DFT results

crystal  symmetry  theory  remark  result
F2 O1 Pb2  #65  SevenNet-l3i5 (machine-learned potential)  -  unit cell volume 184.4 Å³; number of atoms in the cell 10; volume per atom 18.44 Å³
laurionite-type BaHOCl  -  PET-OMAD-S (machine-learned potential)  doubtful: this method may have relaxed the cell to another structure than the given one  unit cell volume (16 atoms) 279.0 Å³
Au3 La4 Pb1  #25  PBEsol  -  unit cell volume 224.9 Å³; number of atoms in the cell 8
ZnMnSnN3  C222  r²SCAN  -  unit cell volume 303.8 Å³; number of formula units Z 4; volume per atom 12.66 Å³
C₂H₉N₄O₄Bi  #9  HSE06+D3  -  unit cell volume 769.9 Å³; number of atoms in the cell 80
Mn1 Pt1 Se4  #10  r2SCAN+rVV10  -  unit cell volume (Z = 1) 127.4 Å³
Ga2 Ir2 La1  #129  r2SCAN+rVV10  -  unit cell volume 187.2 Å³; number of formula units Z 2
B2 VRu  -  LAK  -  unit cell volume (2 atoms) 27.66 Å³
orthorhombic BaPuO₃  -  r²SCAN  -  unit cell volume (20 atoms) 337.0 Å³
B3 Nb2  #44  PET-OMat-S (machine-learned potential)  -  unit cell volume 108.3 Å³; number of atoms in the cell 10
Ti3NbGe2  P-62m  r²SCAN  -  unit cell volume 293.9 Å³; number of atoms in the cell 18; volume per atom 16.33 Å³
Ca1 O6 Pd1 Te1  #149  r²SCAN  -  unit cell volume (9 atoms) 116.5 Å³
As2 Y3  #166  r2SCAN+D3(BJ)+SOC  -  unit cell volume (hexagonal axes) 413.1 Å³; number of formula units Z 3
Gd3Pt4  R-3  r²SCAN  -  unit cell volume (hexagonal axes) 881.6 Å³; number of formula units Z 6
Pt9In2Bi  P4/mmm  r²SCAN  -  unit cell volume 199.4 Å³; number of atoms in the cell 12
Co1 P1 Se1  #14  PET-OMat-S (machine-learned potential)  -  unit cell volume (12 atoms) 180.7 Å³
H6 Li2 Mg1 Zn1  #225  PBEsol  -  unit cell volume 385.2 Å³; number of formula units Z 4
Ba3 In4 La1  #123  SevenNet-0 (machine-learned potential)  doubtful: it relaxed to a cell whose proportions differ from the given one's by over 8%  unit cell volume (Z = 1) 293.2 Å³
Hf1 Ni4 Si4 Ta1  #65  WC  -  unit cell volume (Z = 2) 260.1 Å³
Ba2 Bi2 Mg2 O1  #139  r2SCAN+rVV10  -  unit cell volume 391.7 Å³; number of atoms in the cell 14; volume per atom 27.98 Å³
P1 Pd1 S1  #15  r²SCAN  -  unit cell volume (Z = 8) 450.7 Å³; volume per atom 18.78 Å³
W3MoC4  P63/mmc  r²SCAN  -  unit cell volume (16 atoms) 165.8 Å³
LaNbO4  I41/a  PBEsol  -  unit cell volume (24 atoms) 331.6 Å³
As1 In1 P1 Sb1  #160  rev-vdW-DF2  doubtful: the cells may differ in a second way, such as a distortion that only some of them made, so their differences needn't come from the stated change  unit cell volume (hexagonal axes, 12 atoms) 364.6 Å³